crystal, symmetry, system, functional, remark, result, experiment
MgCoAl5, "P4/mmm, tetragonal", -, r2SCAN, -, E_form -0.17 eV atom⁻¹, -
rubidium phosphinate, "Imm2, orthorhombic", -, HSE06, -, E_form -1.36 eV atom⁻¹, -
MgCd2ZnO4, "P3m1, trigonal", -, LDA, -, computed electronic band gap 0.34 eV, -
Y2NiSiS6, "P4/mmm, tetragonal", -, PBEsol, without LO-TO splitting, maximum zone-center phonon frequency (no LO-TO splitting) 429 1/cm, -
NaFe2F6, "P312, trigonal", -, r2SCAN+U, the magnetic order is undecided, magnetic moment per atom 1.00 μB/atom, -
TiSn3S7Se, "Cm, monoclinic", "ultrathin sheet, 1-layer-thick film", PBE+D3(BJ), -, cleaving energy 0.35 J/m², -
ScIn2GaO6, "R3, rhombohedral", "substitutional Pb impurity at the Ga site, on 1 of 4 sublattice sites", PBEsol, -, cell parameter a 5.397 Å; c-axis lattice parameter 14.36 Å; average distance from the dopant site to its 6 nearest neighbors 2.281 Å; change in average atomic volume 3.280 %, -
burnt lime, -, -, GW (G0W0 from LDA), -, computed electronic band gap 6.12 eV, band gap = 7.09 eV (rock-salt)